{"formula": "NpBaNa2Cl8", "sg": "P2/m", "xc": "r²SCAN+rVV10", "magnetisation [T]": 0.098}
{"formula": "Pd6FeY", "sg": "P4/mmm", "xc": "r²SCAN with spin–orbit coupling", "magnetic anisotropy constant [MJ/m³]": -0.37, "magnetic anisotropy energy [meV per magnetic atom]": -0.29, "spin magnetisation [T]": 0.40}
{"formula": "Ba2NiO4", "sg": "Fd-3m", "xc": "PBEsol", "volume [Å³ per atom]": 17.4}
{"formula": "double half-Heusler NiFeTi2Sb2", "xc": "r2SCAN", "bulk over shear modulus": 1.85, "longitudinal sound speed [km/s]": 5.87, "transverse sound speed [km/s]": 3.29, "mean sound speed [km/s]": 3.66, "Debye temperature [K]": 424, "minimum lattice thermal conductivity [W/(m K)]": 1.0}
{"formula": "Sn3S4Se2", "sg": "C2/m", "xc": "PBEsol+D3(BJ)", "remark": "doubtful: it includes the strain energy of another functional's geometry", "formation energy [eV per atom]": -0.49}
{"formula": "tetragonal potassium borohydride", "xc": "r2SCAN", "elastic constant (C11) [GPa]": 31.2, "elastic constant (C12) [GPa]": 13.2, "elastic constant (C13) [GPa]": 4.7, "elastic constant (C33) [GPa]": 41.3, "elastic constant (C44) [GPa]": 6.2, "elastic constant (C66) [GPa]": 16.0}
{"formula": "V4GaTe4Se4", "sg": "F-43m", "xc": "r2SCAN", "energy above hull [meV/atom]": 36, "cohesive energy [eV/atom]": 3.86, "density [g/cm³]": 5.88, "formation energy with spin-orbit coupling [eV/atom]": -0.727}
{"formula": "WVCrO6", "sg": "P42nm", "xc": "r2SCAN", "net magnetic moment [μB per atom]": 0.00}
{"formula": "Sc6Sn2C", "sg": "Fm-3m", "xc": "PBEsol", "Poisson's ratio (Hill average)": 0.244, "longitudinal speed of sound in a polycrystal [km/s]": 5.575, "transverse speed of sound in a polycrystal [km/s]": 3.243, "elastic Debye temperature [K]": 394.9}
{"formula": "Ni2La3Si4", "sg": "C2/m", "xc": "r2SCAN", "shear modulus [GPa]": 50.3, "Young's modulus [GPa]": 128, "Poisson ratio": 0.27, "density [g/cm³]": 5.67, "hydrostatic bulk modulus [GPa]": 92.8, "universal anisotropy index": 0.09}
{"formula": "orthorhombic indium(I) bromide (110)/orthorhombic molybdenum trioxide (100) junction", "xc": "r²SCAN+rVV10", "work of separation [J/m²]": 0.319, "shortest distance across [Å]": 2.81}
{"formula": "Al4Ru5Mn", "sg": "P4/mmm", "case": "(110) surface plane, film 8.4 angstroms in thickness", "xc": "PBEsol", "work function [eV]": 4.82}
{"formula": "Ni4InSn6", "sg": "I-42m", "case": "(001) surface, 14.1 Å film", "xc": "HSE06", "remark": "doubtful: it includes the strain energy of another functional's geometry", "surface energy [J/m²]": 0.54}
{"formula": "w-boron arsenide", "xc": "r2SCAN", "highest polar longitudinal frequency [cm-1]": 699, "experiment": "BAs (zinc blende, F-43m): zone-centre LO phonon = 714 cm⁻¹ (Raman scattering)"}
{"formula": "wurtzite cadmium oxide", "xc": "HSE06", "calculated band gap [eV]": 1.10, "experiment": "CdO (phase not stated): band gap = 0.84 eV (100 K, indirect, thermoreflectance)"}
{"formula": "WNbS4", "sg": "Pm", "xc": "r²SCAN+rVV10", "plasma frequency [eV]": 2.17, "rms Fermi velocity [×10⁵ m/s]": 3.08, "resistivity times mean free path [×10⁻¹⁶ Ω m²]": 33.2, "lowest plasma frequency [eV]": 0.37, "highest plasma frequency [eV]": 3.02, "resistivity times mean free path along best axis [×10⁻¹⁶ Ω m²]": 17.1}
{"formula": "platinum dioxide/mercuric iodide bilayer", "xc": "HSE06 with r²SCAN's spin-orbit shift", "calculated lower sheet's gap [eV]": 2.56, "calculated upper sheet's gap [eV]": 3.43}
{"formula": "VNb2Se4", "sg": "C2/m", "case": "(010) surface plane, film 3.4 angstroms in thickness", "xc": "PBEsol", "remark": "not the ground state", "density of states within about 0.2 eV of the Fermi level [states/eV per atom]": 0.742, "spin polarisation near the Fermi level [%]": 48.15, "largest spin moment on one atom [μB]": 2.096}
{"formula": "V8Nb3Zr", "sg": "P3m1", "case": "Hf(V) (site 2 of 4), 1 out of 24", "xc": "PBEsol", "substitution energy [eV]": 0.80}
{"formula": "cubic Ca3PN(110)/orthorhombic Ca3GeO(001)", "xc": "r²SCAN+rVV10 with HSE06 band edges", "valence offset (film less substrate) [eV]": -0.97, "conduction offset (film less substrate) [eV]": 0.04}
{"formula": "NbFr2Cl6", "sg": "Fm-3m", "xc": "HSE06", "calculated band gap [eV]": 1.65}
{"formula": "Sr3V2O3S4", "sg": "P63", "case": "at 600 K", "xc": "r2SCAN", "median free path (heat carriers) [nm]": 7.9, "median speed (heat carriers) [km/s]": 2.1, "median lifetime (heat carriers) [ps]": 3.5}
{"formula": "GaCo2Sc5", "sg": "I4/mcm", "xc": "r2SCAN", "mean Bader charge (Sc) [e]": 1.31, "mean Bader charge (Co) [e]": -2.11, "mean Bader charge (Ga) [e]": -2.31}
{"formula": "Sr5GeBi2", "sg": "Pnma", "xc": "r²SCAN+rVV10 shifted to the HSE06 gap", "refractive index at long wavelengths": 3.42, "electronic permittivity": 11.7, "refractive index at 589 nm": 3.85, "birefringence at long wavelengths": 0.120, "birefringence at 589 nm": 0.163, "onset of direct absorption at 1 per μm [eV]": 0.87}
{"formula": "MnAu5Zn", "sg": "P4/mmm", "xc": "r2SCAN", "net magnetic moment [μB per atom]": 0.00}
{"formula": "AuPdBaGe2", "sg": "P4/nmm", "xc": "r2SCAN", "mean Bader basin volume (Ba) [Å³]": 24.6, "mean Bader basin volume (Pd) [Å³]": 21.9, "mean Bader basin volume (Au) [Å³]": 23.9, "mean Bader basin volume (Ge) [Å³]": 19.4}
{"formula": "MoZr2B6", "sg": "P6/mmm", "xc": "r2SCAN", "resistivity from phonons at 300 K (in the basal plane) [μΩ cm]": 20.89, "resistivity from phonons at 300 K (along c) [μΩ cm]": 22.04, "electron-phonon coupling constant λ": 0.697, "electrons' mean free path at 300 K [nm]": 5.012}
{"formula": "Al5InP6", "sg": "C222", "case": "P(Al)^0 (site 2 of 3), calculated in a cell of 24 atoms", "xc": "SOGGA11-X", "calculated widest gap near the Fermi level [eV]": 1.151, "calculated gap between filled and empty levels [eV]": 0.000, "net spin moment of the cell [μB]": 0.000, "largest spin moment on one atom [μB]": 0.000}
{"formula": "beta-Cu4BaS3", "case": "(100) surface plane, terminated by Cu4BaS3 over Cu4BaS3, from the bulk band edges", "xc": "r2SCAN", "surface electron affinity [eV]": 3.70}
{"formula": "V4CP2N", "sg": "P-3m1", "xc": "r2SCAN", "nearest neighbours (V–N) [Å]": 2.04, "nearest neighbours (V–C) [Å]": 2.06, "nearest neighbours (V–P) [Å]": 2.42}
{"formula": "ordered Zr0.5Ti0.5Ni2Si6", "sg": "C2/m", "xc": "HSE06", "remark": "doubtful: it includes the strain energy of another functional's geometry", "formation energy [eV per atom]": -0.27}
{"formula": "Ru2NiHf3", "sg": "P4/mmm", "xc": "r2SCAN", "net magnetic moment [μB per atom]": 0.00}